Simulation summary

Task: estimate the r2SCAN+rVV10 result for CaMgBr4 in P2/m, #10.
Answer: distance between the nearest magnesium and bromine atoms 2.68 Å and distance between the nearest calcium and bromine atoms 2.86 Å

Q: What does r2SCAN give for ScZrFeNi in P4mm, #99?
A: The net magnetization is 0.19 μB/atom.

Task: estimate the r2SCAN+rVV10 result for CaInI4 in C2/m, #12.
Answer: computed energy band gap 0.00 eV

Q: What does r2SCAN give for BaBi2O6 in Fddd, #70?
A: The root-mean-square displacement of Ba along one axis at 298 K is 0.114 Å, the root-mean-square displacement of Bi along one axis at 298 K is 0.090 Å and the root-mean-square displacement of O along one axis at 298 K is 0.121 Å.

Task: estimate the the study of doping limits (r2SCAN, against HSE06's band edges) result for zircon-type yttrium orthovanadate.
Answer: n-type doping limit below the conduction band minimum -0.96 eV and VBM-referenced Fermi energy at the hole-doping limit 0.93 eV

Q: What does G₀W₀@r2SCAN give for BaC2O5 (barium pyrocarbonate) in Pc, #7 (start: r²SCAN)?
A: The minimum direct band gap Eg (G0W0 on r2SCAN) is 9.18 eV and the G₀W₀/r²SCAN gap difference Eg(direct) − Eg(fundamental) is 0.03 eV.

Q: What does HSE06 give for MnZrO4 in P2/c?
A: The computed minimum vertical gap between the valence and conduction bands is 3.33 eV.

Q: What does r2SCAN+rVV10 give for LaBiS3 in P21/m, #11 (T = 600 K)?
A: The 100 × F_cubic/F_harmonic at classical thermal displacements is 26, the four-phonon scattering as a percentage of all scattering of heat-carrying phonons is 14 and the coherences' conductivity κC as a percentage of total lattice thermal conductivity is 27.

Q: What does HSE06 give for Y3O4Br in Cmcm, #63?
A: The computed minimum vertical gap between the valence and conduction bands is 5.78 eV and the computed band gap with SOC is 5.78 eV.

Q: What does HSE06+BSE give for ScTl2InCl6 in R3, #146?
A: The Eb (lowest direct exciton) is 0.547 eV, the energy of the first bright exciton is 3.193 eV and the n at 589 nm including e–h interaction is 2.333.

Task: estimate the r2SCAN and HSE06 result for Sc2IrO6 in P42/mnm, #136.
Answer: maximum polar-mode LO frequency ωLO 780 1/cm

Q: What does r2SCAN give for Li8Be5(BO3)6 in P-1, #2?
A: The electron DOS effective mass is 0.69 m_e, the conduction band effective density of states Nc at 300 K is 1.4e+19 cm⁻³, the energy offset of the second conduction band from the first is 0.60 eV, the effective mass (holes) is 18 m_e, the DOS effective mass m*_DOS (holes) is 12 m_e and the effective valence band density of states (300 K) is 1e+21 cm⁻³.

Task: estimate the r2SCAN result for B2 LuIr in Pm-3m.
Answer: bulk modulus 160 GPa

Task: estimate the PBEsol result for Mg3ZnO4 in Pmmm (at 4 GPa).
Answer: lowest q = 0 optical phonon frequency ν_opt (minus sign if imaginary) 157.5 1/cm, average lattice thermal conductivity at 300 K 22.43 W/(m·K) and direction-averaged lattice contribution to the thermal conductivity at 300 K with every element isotopically pure 23.35 W/(m·K)

Q: What does r2SCAN give for ZrNb2Sb in Cmcm, #63?
A: The (ρλ)_max (worst transport axis) is 34.4 ×10⁻¹⁶ Ω m².

Q: What does r2SCAN give for V2FePd in P4/mmm, #123?
A: The net magnetization is 0.00 μB/atom.